At the r²SCAN+rVV10 level, cubic Pr<sub>2</sub>O<sub>3</sub> (100)/tetragonal Ba<sub>2</sub>SnO<sub>4</sub> (001) shows an interfacial work of separation of 1.24 J/m^2, a shortest nearest-neighbour distance across the interface of 2.22 Å and a dipole potential step across the interface of -1.55 eV.
According to rSCAN, GaAlBP3 (Imm2) (remark: doubtful: it includes the strain energy of another functional's geometry) has a ΔE<sub>f</sub> of -0.37 eV atom⁻¹.
At the r²SCAN+rVV10 level, Mn<sub>2</sub>TaSe<sub>6</sub> (C2/m) shows a magnitude of the Mn spin magnetic moment with spin-orbit coupling of 3.49 Bohr magnetons, a magnitude of the Ta spin magnetic moment with spin-orbit coupling of 0.15 Bohr magnetons and a total spin moment (SOC included) of 6.79 μB per formula unit.
At the HSEsol level, Ga2O3 (P63/mmc) shows a calculated smallest valence-to-conduction band gap at the same k-point of 3.849 eV. In the lab, Ga2O3 (β, C2/m) shows a smallest direct gap of 4.9 eV (ARPES).